| Formula | Symmetry | System | Functional | Calculated widest gap near the Fermi level [eV] | Calculated gap between filled and empty levels [eV] |
|---|---|---|---|---|---|
| P10Si7Sr | P1, #1 | Se_P (site 3 of 10), 1-in-20 replacement | DFT-HSE06 | 1.151 | 0.000 |